[DFT (r2SCAN)] O4 Pa1 Sr2 (space group No. 55): sizes of spin moments (with spin-orbit coupling, Pa) = 0.59 μB
[r²SCAN+U] copper(II) tantalate (CuTa2O6) (space group No. 47): sizes of spin moments (with spin-orbit coupling, Cu) = 0.70 μB, net spin moment (with spin-orbit coupling) = 0.50 μB per formula unit